Calculations on Pm substituting for Mg (Pm_Mg) in ordered MgBr0.5Cl1.5 in R-3m, rhombohedral (3a site at (0, 0, 0)) with HSE06 (remark: 4f levels left out) yield a transition level above valence band (+1/0) of 4.88 eV, a transition level below conduction band (+1/0) of 1.64 eV, a transition level above valence band (0/-1) of 6.25 eV, a transition level below conduction band (0/-1) of 0.27 eV, a transition level above valence band (-1/-2) of 6.48 eV and a transition level below conduction band (-1/-2) of 0.04 eV.
Calculations on Fr6PoO6 in R-3, rhombohedral with r2SCAN+rVV10 yield a hole mass (in the ab plane) of 6.9 m_e and a hole mass (along c) of 7.7 m_e.
With r²SCAN, we obtain for CoSn-type NiIn(0001) surface (half a layer of In termination above Ni3In) a work function of 4.2 eV.
With LAK, we obtain for Ti4CuZn in P4/mmm, tetragonal a formation energy of -0.1 eV/atom.